formula & symmetry & functional & result \\
\hline
Hf$_{4}$SnC$_{3}$ & P6$_{3}$/mmc & DFT (r2SCAN) & energy above the convex hull 0.0 meV per atom; E$_{coh}$ 7.43 eV/atom; DOS(E$_{F}$) 0.27 per eV per atom; unrenormalized Sommerfeld coefficient γ$_{0}$ 5.12 mJ/(mol K²); calculated density 12.09 g/cm3; heat of formation with spin-orbit effects included -0.983 eV/atom \\
Hf4SnGe & P4/mcc & DFT (r2SCAN) & energy above the convex hull 52 meV per atom; E$_{coh}$ 5.95 eV/atom; DOS(E$_{F}$) 0.36 per eV per atom; unrenormalized Sommerfeld coefficient γ$_{0}$ 5.10 mJ/(mol K²); calculated density 12.14 g/cm3; heat of formation with spin-orbit effects included -0.518 eV/atom \\
NiRh3 & P4/mmm & DFT (r2SCAN) & energy above the convex hull 32 meV per atom; E$_{coh}$ 5.21 eV/atom; DOS(E$_{F}$) 1.21 per eV per atom; unrenormalized Sommerfeld coefficient γ$_{0}$ 11.44 mJ/(mol K²); calculated density 11.67 g/cm3 \\
BaPtZnIn2 & P4/nmm & DFT (r2SCAN) & energy above the convex hull 55 meV per atom; E$_{coh}$ 3.41 eV/atom; DOS(E$_{F}$) 0.60 per eV per atom; unrenormalized Sommerfeld coefficient γ$_{0}$ 7.05 mJ/(mol K²); calculated density 8.32 g/cm3; heat of formation with spin-orbit effects included -0.596 eV/atom \\
Y$_{6}$BiAs$_{2}$P$_{3}$ & C2/m & DFT (r2SCAN) & energy above the convex hull 39 meV per atom; E$_{coh}$ 5.27 eV/atom; DOS(E$_{F}$) 0.10 per eV per atom; unrenormalized Sommerfeld coefficient γ$_{0}$ 3.0 mJ/(mol K²); calculated density 5.49 g/cm3; heat of formation with spin-orbit effects included -1.691 eV/atom \\
Sc$_{2}$Pt$_{3}$In$_{2}$ & C2/m & DFT (r2SCAN) & energy above the convex hull 95 meV per atom; E$_{coh}$ 5.20 eV/atom; DOS(E$_{F}$) 0.48 per eV per atom; unrenormalized Sommerfeld coefficient γ$_{0}$ 7.91 mJ/(mol K²); calculated density 10.89 g/cm3; heat of formation with spin-orbit effects included -0.899 eV/atom \\
Zr6Mn2Pt & Immm & DFT (r2SCAN) & energy above the convex hull 112 meV per atom; E$_{coh}$ 5.37 eV/atom; DOS(E$_{F}$) 0.92 per eV per atom; unrenormalized Sommerfeld coefficient γ$_{0}$ 19.53 mJ/(mol K²); calculated density 7.85 g/cm3; heat of formation with spin-orbit effects included -0.226 eV/atom \\
Y$_{4}$Bi$_{2}$Sb & I$\bar{4}$2d & r2SCAN+rVV10 & energy above the convex hull 44 meV per atom; E$_{coh}$ 4.65 eV/atom; DOS(E$_{F}$) 0.42 per eV per atom; unrenormalized Sommerfeld coefficient γ$_{0}$ 6.93 mJ/(mol K²); calculated density 7.38 g/cm3; heat of formation with spin-orbit effects included -1.022 eV/atom \\